Simulation summary

Q: What does HSE give for In5P3S3 (Pmm2)?
A: The volume of the conventional unit cell (Z = 1) is 294.8 Å³.

Task: estimate the HSE result for L12 CrPd3 (Pm-3m) (remark: not the ground state).
Answer: volume of the conventional unit cell 60.10 Å³ and number of atoms in the cell 4

Q: What does r2SCAN+rVV10 give for MoMn3As3 (C2/m)?
A: The volume of the conventional unit cell is 456.1 Å³ and the number of formula units Z is 4.

Q: What does EAM (force field) give for dhcp cobalt?
A: The volume of the conventional unit cell (4 atoms) is 44.92 Å³.